Computed values

Crystal  Symmetry  System  Method  Result
orthorhombic V2Ni3Rh3  Pmmm, No. 47  -  r2SCAN meta-GGA  ratio of absorption cross-section to particle volume for a small sphere suspended in water at wavelengths of 400 to 700 nm 6.9 μm²/μm³; ratio of absorption cross-section to particle volume for a small sphere suspended in water at wavelengths of 700 to 1350 nm 2.0 μm²/μm³
orthorhombic ZnSiO3  Ibam, No. 72  -2% uniaxial strain along [001]  DFT-LDA  computed min. direct gap 3.570 eV
monoclinic C14H10Li2O6  P21/c, No. 14  -  r²SCAN+rVV10  me* along b 1.1 mₑ; electron effective mass along a direction 3° from [001] 9.5 mₑ; effective electron mass at 3° to the a* axis 30 mₑ
In2GeSe  I-42d  interstitial H, in the growth that favours it most  r²SCAN+rVV10 with HSE06 band edges  E_f(q = +1, EF = E_VBM) 0.80 eV; E_f(q = 0, EF = E_VBM) 1.28 eV